Computed values

Formula & Space group & Case & expt. & Theory & Result \\
\hline
TaGe & Immm & - & - & r2SCAN & reflectivity (450 nm) 46 %; reflectivity (550 nm) 48 %; reflectivity (633 nm) 53 %; reflectivity (650 nm) 53 % \\
Y6ZrO12 & R-3 & (21-31) surface, ending in 3 O over O, from the bulk band edges & - & r2SCAN & surface electron affinity (EA) 5.5 eV \\
KNO3 phase IV & Pnma & - & cohesive energy 1804.1 kJ/mol (298 K), density 2.109 g/cm³ (specific gravity) & r2SCAN & energy above the hull (EAH) 0.0 meV per atom; E$_{coh}$ per atom 3.89 eV per atom; crystal density 2.40 g/cc \\
Cs$_2$F$_6$Np & P$\bar{3}$m1, trigonal & - & - & r²SCAN+U & spontaneous magnetization 0.19 T \\